We ran r2SCAN meta-GGA on thortveitite-type zinc pyrovanadate and found that its cell volume V is 266.6 Å³, its number of formula units Z is 2 and its volume per atom is 12.12 Å³.
When CsRbSCl6 [I-4m2] is calculated with PET-MAD-S 1.6 (machine-learned potential), the conventional cell volume is 520.0 Å³ and the number of formula units Z is 2.
When GeSi3O8 [P2/m] is calculated with revPBE, the cell volume V is 103.8 Å³, the number of atoms in the cell is 12 and the volume per atom is 8.652 Å³.
We ran DFT (PBEsol) on Ge3Pb6C [R3m] and found that its unit cell volume (hexagonal axes, Z = 3) is 921.6 Å³.
We ran DFT (PBE) on delafossite CuRhO2 [R-3m] and found that its unit cell volume (hexagonal axes, 12 atoms) is 144.8 Å³.
When orthorhombic Bi2Se3 [Pnma] is calculated with PET-OMAD-S (machine-learned potential), the unit cell volume is 549.2 Å³ and the number of formula units Z is 4.
When Ge7C [P-43m] is calculated with SevenNet-l3i5 (machine-learned potential), the unit cell volume is 168.0 Å³ and the number of atoms in the cell is 8.
We ran DFT (PBEsol) on SrTeF6 [C2/m] and found that its unit cell volume is 358.3 Å³ and its number of atoms in the cell is 16.
We ran r2SCAN meta-GGA on Al2NiAg3 [C2/m] and found that its cell volume is 185.4 Å³, its number of formula units Z is 2 and its volume per atom is 15.45 Å³.
When SrAl2ZrO6 [Imm2] is calculated with MACE-MPA-0 (machine-learned potential), the conventional cell volume is 213.0 Å³, the number of atoms in the cell is 20 and the volume per atom is 10.65 Å³.
When Zr5N4 [R-3m] is calculated with r2SCAN meta-GGA, the cell volume (hexagonal axes) is 363.0 Å³, the number of formula units Z is 3 and the volume per atom is 13.44 Å³.
When TiNbGe2 [R-3m] is calculated with SevenNet-l3i5 (machine-learned potential), the unit cell volume (hexagonal axes) is 212.1 Å³ and the number of formula units Z is 3.
When Sc5Zn4Al [P4/mmm] is calculated with HSE12s, the unit cell volume is 191.1 Å³, the number of formula units Z is 1 and the volume per atom is 19.11 Å³.
We ran PET-OMat-S (machine-learned potential) on Fe8Hg [I4/mmm] and found that its unit cell volume (Z = 2) is 228.8 Å³ and its volume per atom is 12.71 Å³.
When Ta2CrCo [I4/mmm] is calculated with DFT (PBEsol), the unit-cell volume (8 atoms) is 112.9 Å³.
When CdInAlO4 [R3m] is calculated with DFT (PBE), the cell volume (hexagonal axes) is 265.5 Å³, the number of formula units Z is 3 and the volume per atom is 12.64 Å³.